DFT results

crystal	symmetry	theory	result
SnPbSSe	R3m	DFT (PBE)	conventional cell volume (hexagonal axes, Z = 3) 329.4 Å³
As4 B1 In4 P1	Imm2	r2SCAN meta-GGA	cell volume 492.7 Å³; number of formula units Z 2
Cu1 Ga1 Se3 Zn1	Cc	PET-OMat-S (machine-learned potential)	cell volume V 551.4 Å³; number of atoms in the cell 24; volume per atom 22.98 Å³
Au1 Cu1 Mg1 Ti1	F-43m	rVV10	conventional cell volume (16 atoms) 262.8 Å³